compound  space group  functional  Cu quadrupolar coupling constant C_Q (absolute value) [MHz]  Cu NQR frequency ν_NQR (highest line) [MHz]  principal EFG component V_zz at the Sn site [×10²¹ V/m²]  asymmetry parameter of the electric field gradient at Sn
orthorhombic Sc₂Cu₂Sn  Cmmm  r2SCAN  33.6  18.6  16.4  0.10